Within r²SCAN, TbScS$_3$ (space group Pnma) (remark: 4f moments left out) is found to have a net magnetic moment of 0.00 μB per formula unit.
Sr$_3$LaBiSe$_3$ (space group I$\bar{4}$3m) was studied in r²SCAN, where its net magnetic moment equals 0.00 μB per formula unit.
Within r²SCAN, HfTcN (space group P4/nmm) is found to have a net magnetic moment of 0.00 μB per formula unit.
Within r2SCAN+rVV10, Cr$_2$SnSe$_5$ (space group C2) (remark: the magnetic order is undecided) is found to have a net magnetic moment of 1.50 μB per formula unit.
CoTiNi$_2$N (space group P4/mmm) was studied in PBEsol+SOC (remark: doubtful), where its net magnetic moment equals 0.00 μB per formula unit.
KNi$_2$TeSe (space group P4/mmm) was studied in r²SCAN (remark: the magnetic order is undecided), where its net magnetic moment equals 1.91 μB per formula unit.
Within r²SCAN, LuMn$_2$Ge$_2$ (space group I4/mmm) is found to have a net magnetic moment of 0.00 μB per formula unit.
Within r²SCAN, EuIrAs (space group I4$_1$md) is found to have a net magnetic moment of 0.00 μB per formula unit.
CuAu-I GaAlAs$_2$ was studied in r2SCAN+rVV10, where its net magnetic moment equals 0.00 μB per formula unit.
Within r2SCAN+rVV10, CuSeO$_4$ (space group Pnma) is found to have a net magnetic moment of 0.00 μB per formula unit.
Within rev-vdW-DF2, Mn$_2$GeBr$_6$ (space group P$\bar{3}$1m) (remark: another spin order may be lower) is found to have a net magnetic moment of 10.00 μB per formula unit.
Within r²SCAN, β-CrPO$_4$ is found to have a net magnetic moment of 0.00 μB per formula unit.
PdFeOTe (space group P4/nmm) was studied in LDA+SOC (remark: other calculations of this phase find no net moment), where its net magnetic moment equals 2.83 μB per formula unit.
HfMnIr (space group Imma) was studied in BLYP, where its net magnetic moment equals 0.00 μB per formula unit.
the barium ruthenium tin oxide Ba2RuSnO6 (space group P4/mmm) was studied in TASK (remark: doubtful; another spin order may be lower), where its net magnetic moment equals 2.16 μB per formula unit.
ScAu$_2$In (space group Cmcm) was studied in r²SCAN, where its net magnetic moment equals 0.00 μB per formula unit.